DFT results

| compound | symmetry | case | functional | remark | result |
|---|---|---|---|---|---|
| Fm-3m Ir (111)/Pm-3m SmRh (111) junction | - | - | r2SCAN+rVV10 | - | ideal work of separation (W_sep) 4.01 J m⁻²; shortest nearest-neighbour distance across the interface 2.67 Å; work function difference (Ir minus SmRh) 1.73 eV |
| monolayer GaSe stacked on monolayer PbBi2Te4 | - | - | r2SCAN+rVV10 | - | E_b 12.74 meV/Å^2; interfacial distance 3.589 Å |
| Ba2TiMoO6 | No. 225 | V(Mo)⁰, simulation box of 40 atoms | hybrid DFT (HSE06) | doubtful | N(E) within ~0.4 eV of E_F 0.102 states/eV per atom |
| In2BP2Sb | No. 156 | - | DFT (PBEsol) | without LO-TO splitting | highest optical phonon frequency at Γ 515 1/cm |